First-principles data

DFT-r2SCAN run on Na1 P2 Ru2 (I4/mmm, No. 139) finished: Ru 4d projected DOS at the Fermi level (states/eV per Ru atom) = 0.70, P 3p projected DOS at the Fermi level (states/eV per P atom) = 0.22
DFT-r2SCAN run on Hf2 Nb1 Sn1 (P4/mmm, No. 123) finished: Hf 5d projected DOS at the Fermi level (states/eV per Hf atom) = 0.61, Nb 4d projected DOS at the Fermi level (states/eV per Nb atom) = 0.90, Sn 5s projected DOS at the Fermi level (states/eV per Sn atom) = 0.009, Sn 5p projected DOS at the Fermi level (states/eV per Sn atom) = 0.11
DFT-r2SCAN run on Au1 P2 Se3 Y6 (C2/m, No. 12) finished: Y 4d projected DOS at the Fermi level (states/eV per Y atom) = 0.73, Au 5d projected DOS at the Fermi level (states/eV per Au atom) = 0.058, P 3p projected DOS at the Fermi level (states/eV per P atom) = 0.082, Se 4p projected DOS at the Fermi level (states/eV per Se atom) = 0.099
DFT-r2SCAN run on Ag3 Y1 Zn1 (P2_1/m, No. 11) finished: Y 4d projected DOS at the Fermi level (states/eV per Y atom) = 0.82, Ag 4d projected DOS at the Fermi level (states/eV per Ag atom) = 0.030, Zn 3d projected DOS at the Fermi level (states/eV per Zn atom) = 0.005